Calculated properties

trigonal IrCuAl2 (#156) by SevenNet-0 (machine-learned potential) => volume of the conventional unit cell (4 atoms) 57.66 Å³, volume per atom 14.41 Å³
Ti6SnSb (Pm-3) by DFT-r2SCAN => unit-cell volume 144.7 Å³, number of atoms in the cell 8
rhombohedral PbHfS3 (#160) by DFT-r2SCAN => volume of the conventional unit cell (hexagonal axes) 379.8 Å³, number of formula units Z 3
tetragonal LaNiPO (#129) by r²SCAN+rVV10 => volume of the conventional unit cell 130.9 Å³, number of formula units Z 2
orthorhombic BaPdTe (#63) by DFT-PBEsol => unit cell volume (Z = 4) 337.5 Å³, volume per atom 28.13 Å³
AgCdGaTe3 (P1) by DFT-r2SCAN => unit cell volume (6 atoms) 193.6 Å³
monoclinic La4Pt3AuGe8 (#8) by DFT-r2SCAN => cell volume 686.6 Å³, number of formula units Z 2, volume per atom 21.45 Å³
monoclinic Y4Te3S4 (#12) by PET-OMat-S (machine-learned potential) => cell volume 615.4 Å³, number of atoms in the cell 22, volume per atom 27.97 Å³
monoclinic ZrO2 (P21/c) by MACE-MPA-0 (machine-learned potential) => unit cell volume 147.7 Å³, number of atoms in the cell 12, volume per atom 12.31 Å³
tetragonal MgSnO2 (#99) by PBE+D3(BJ) => unit cell volume 68.37 Å³, number of formula units Z 1, volume per atom 17.09 Å³
Ga4AlAs5 (R3m) by GFN1-xTB (tight binding) => unit-cell volume (hexagonal axes) 706.9 Å³, number of formula units Z 3
hexagonal UPH (#187) by DFT-r2SCAN => unit cell volume 47.85 Å³, number of atoms in the cell 3
trigonal CaGeSeO6 (#149) by DFT-r2SCAN => unit cell volume (9 atoms) 104.4 Å³
orthorhombic SrMg5Pd2 (#71) by r²SCAN+D3(BJ) => volume of the conventional unit cell 357.4 Å³, number of atoms in the cell 16
hexagonal VMoS2Se2 (#187) by DFT (LDA) => unit-cell volume (6 atoms) 107.2 Å³
monoclinic RbNaO6 (#12) by DFT-HSE06 => volume of the conventional unit cell 252.3 Å³, number of formula units Z 2
trigonal Li2GaO2F (#164) by DFT (LDA) => volume of the unit cell (6 atoms) 50.68 Å³
monoclinic Ba3SrAu2O4Br2 (#8) by SevenNet-l3i5 (machine-learned potential) => volume of the conventional unit cell 644.5 Å³, number of atoms in the cell 24, volume per atom 26.85 Å³
tetragonal Al4NbGa3 (#139) by DFT-r2SCAN => unit cell volume 261.1 Å³, number of atoms in the cell 16
cubic Ni4N (#215) by PET-MAD-S 1.6 (machine-learned potential) => unit cell volume (Z = 1) 52.37 Å³, volume per atom 10.47 Å³
Ba2Zn2OSe2F2 (I4/mmm) by DFT-HSE06 => unit cell volume (18 atoms) 348.7 Å³
trigonal CuGeSb2Se5 (#156) by rev-vdW-DF2 => conventional cell volume 210.4 Å³, number of formula units Z 1
CsTlSnCl5Br (Imm2) by DFT-PBEsol => unit cell volume (18 atoms) 542.5 Å³
SiSn (R-3m) by PET-OMat-S (machine-learned potential) => volume of the unit cell (hexagonal axes) 662.1 Å³, number of formula units Z 12